Simulation summary

According to r2SCAN meta-GGA, Ni$_{2}$AuAl$_{2}$ (P4/mbm) has a N(E$_{F}$) including spin-orbit coupling of 0.40 per eV per atom.

According to MACE-MPA-0 (machine-learned potential), Ga3AlAs2Sb2 (R3m) (-2% uniaxial strain along [1-100]) (remark: without LO-TO splitting) has a top zone-centre optical mode of 338 cm-1.